{"compound": "LuNi2B", "space_group": "P6222", "method": "r2SCAN", "cell volume V (Z = 3) [Å³]": 153.6, "volume per atom [Å³]": 12.80}
{"compound": "dicesium carbonate (Cs₂CO₃)", "space_group": "No. 14", "method": "AM05", "cell volume [Å³]": 530.6, "number of formula units Z": 4}
{"compound": "Pt₃Fe", "space_group": "No. 12", "method": "PBE", "remark": "not the ground state", "unit-cell volume [Å³]": 119.9, "number of atoms in the cell": 8}
{"compound": "AgInSn", "space_group": "No. 8", "method": "PBE", "unit cell volume [Å³]": 142.0, "number of atoms in the cell": 6}
{"compound": "Al2InN3", "space_group": "Cmc21", "method": "PBE", "conventional cell volume [Å³]": 292.0, "number of formula units Z": 4}
{"compound": "ordered GaAs₀.₅Sb₀.₅", "space_group": "No. 156", "method": "PBEsol", "unit cell volume [Å³]": 102.4, "number of atoms in the cell": 4}
{"compound": "KAgO", "space_group": "No. 216", "method": "PW91", "cell volume (Z = 4) [Å³]": 229.2, "volume per atom [Å³]": 19.10}
{"compound": "CsBeI₃", "space_group": "No. 71", "method": "r²SCAN+rVV10", "unit cell volume [Å³]": 795.0, "number of formula units Z": 4}
{"compound": "Sc2Mo3Ge4", "space_group": "Pnma", "method": "r2SCAN", "conventional cell volume (36 atoms) [Å³]": 592.9}
{"compound": "BiMg₂AlO₆", "space_group": "No. 146", "method": "r2SCAN", "unit cell volume (hexagonal axes, Z = 3) [Å³]": 318.9}
{"compound": "MoPt₃", "space_group": "No. 47", "method": "r2SCAN", "cell volume V (4 atoms) [Å³]": 60.73, "volume per atom [Å³]": 15.18}
{"compound": "WNbGe₂", "space_group": "No. 187", "method": "PBEsol", "cell volume (Z = 1) [Å³]": 64.22, "volume per atom [Å³]": 16.06}